Simulation summary

Formula; Space group; Case; Method; Dimensionless figure of merit at 600 K, optimized over hole concentration, with the phonon thermal conductivity scaled from 300 K
indium(II) sulfide (InS); Pbca, #61; temperature: 300; derived from AMSET without the carriers' screening of phonons (r²SCAN's bands fitted to HSE06's, with spin-orbit coupling), and from the phonons' Boltzmann equation (r²SCAN); 0.080
chalcopyrite CdSiSb₂; -; -; derived from AMSET without the carriers' screening of phonons (r²SCAN's bands fitted to HSE06's, with spin-orbit coupling), and from the phonons' Boltzmann equation (r²SCAN+rVV10); 0.52